First-principles data

When Fm-3m Ar(111) on P63mc AlN(10-10), fit 4 is calculated with r²SCAN+rVV10, the work of separation (WoS) is 0.184 J m-2, the shortest film–substrate distance is 3.44 Å and the interface dipole barrier is -0.373 eV.
When Mg₃P₂O₈(011) deposited on RbNdS₂(10-14) is calculated with r²SCAN+rVV10, the work of separation (WoS) is 0.49 J m-2, the shortest film–substrate distance is 2.33 Å and the interface dipole barrier is 1.22 eV.
We ran r²SCAN+rVV10 on InGaO₃(11-20) deposited on AgCl(110) and found that its work of separation (WoS) is 1.02 J m-2, its shortest film–substrate distance is 2.28 Å and its interface dipole barrier is -0.948 eV.
We ran r²SCAN+rVV10 on orthorhombic perovskite BaTiO₃(010) deposited on RuIn₃(101) and found that its work of separation (WoS) is 0.85 J m-2, its shortest film–substrate distance is 2.20 Å and its interface dipole barrier is -0.89 eV.